Computed values

| Crystal | Space group | System | Functional | Remark | Surface energy [J/m²] |
|---|---|---|---|---|---|
| MgZr4O9 | C2/m | (601) surface | r2SCAN meta-GGA | may be polar | 1.38 |
| (10-1) cyanuric chloride surface | C2/c, No. 15 | - | r²SCAN+D4 | - | 0.11 |
| Mo3O6F2 | P2/m | (100) surface | r2SCAN meta-GGA | perhaps lowered by a distortion | 0.63 |
| CdZnTe2 | R3m | (11-20) surface, ending in CdZnTe2 over CdZnTe2 | r²SCAN+rVV10 | - | 0.36 |